Calculated properties

Task: estimate the r2SCAN+SOC result for electron transport in Ca₃Ge₂P₄ in P2₁/c (remark: The undoped crystal's own electrons and holes change the coefficient by 10 μV/K or more up to 10¹⁸ per cm³ at 900 K, and the second set's often at heavier doping and lower temperature too. Those values hang on the gap, and on giving electrons and holes the same relaxation time. r2SCAN usually makes a gap too narrow. HSE06 gives these bands a gap of 1.37 eV).
Answer: highest power factor over relaxation time (with a coefficient of at least 100 microvolt per K, 300 K) 11 ×10¹⁰ W/(m K² s)

Q: What does HSE06+SOC give for electron transport in Al₁₀PdBa₃O₂₀ in C2/m (remark: The electrons are so heavy that they may hop rather than move in bands, which the calculation assumes)?
A: The highest power factor over relaxation time (300 K) is 0.63 ×10¹⁰ W/(m K² s), the highest power factor over relaxation time (600 K) is 0.44 ×10¹⁰ W/(m K² s) and the highest power factor over relaxation time (900 K) is 0.61 ×10¹⁰ W/(m K² s).

Task: estimate the HSE06+SOC result for electron transport in tetragonal perovskite HfSrO₃.
Answer: highest power factor over relaxation time (with a coefficient of at least 100 microvolt per K, 300 K) 6.6 ×10¹⁰ W/(m K² s) and highest power factor over relaxation time (with a coefficient of at least 100 microvolt per K, 600 K) 25 ×10¹⁰ W/(m K² s)

Q: What does r2SCAN+SOC give for electron transport in 1T-SnSe₂ in P3̄m1 (remark: The undoped crystal's own electrons and holes change the coefficient by 10 μV/K or more up to 10¹⁹ per cm³ at 900 K, and the second set's often at heavier doping and lower temperature too. Those values hang on the gap, and on giving electrons and holes the same relaxation time. r2SCAN usually makes a gap too narrow. HSE06 gives these bands a gap of 1.21 eV)?
A: The highest power factor over relaxation time (300 K) is 17 ×10¹⁰ W/(m K² s), the highest power factor over relaxation time (600 K) is 42 ×10¹⁰ W/(m K² s) and the highest power factor over relaxation time (900 K) is 68 ×10¹⁰ W/(m K² s).

Q: What does HSE06+SOC give for electron transport in KH in Fm3̄m?
A: The highest power factor over relaxation time (300 K) is 13 ×10¹⁰ W/(m K² s), the highest power factor over relaxation time (600 K) is 37 ×10¹⁰ W/(m K² s) and the highest power factor over relaxation time (900 K) is 66 ×10¹⁰ W/(m K² s).

Q: What does r2SCAN+SOC give for electrons in CaCl2 in P42/mnm?
A: The highest power factor over relaxation time (300 K) is 8.4 ×10¹⁰ W/(m K² s), the highest power factor over relaxation time (600 K) is 32 ×10¹⁰ W/(m K² s) and the highest power factor over relaxation time (900 K) is 57 ×10¹⁰ W/(m K² s).

Q: What does HSE06+SOC give for electron transport in cristobalite-type BPO₄?
A: The highest power factor over relaxation time (300 K) is 3.1 ×10¹⁰ W/(m K² s), the highest power factor over relaxation time (600 K) is 8.6 ×10¹⁰ W/(m K² s) and the highest power factor over relaxation time (900 K) is 15 ×10¹⁰ W/(m K² s).

Q: What does r2SCAN+SOC give for electrons in BaLaAgO3 in P21/m?
A: The highest power factor over relaxation time (with a coefficient of at least 100 microvolt per K, 300 K) is 6.6 ×10¹⁰ W/(m K² s).